Simulation summary

HSE06+D3 predicts that Ga2SeS in P3m1 has a computed smallest direct gap of 2.317 eV.
evGW0@r²SCAN predicts that ZrSiS₄ in I4₁/amd (pressure: 4 GPa) has a computed smallest direct gap of 3.085 eV.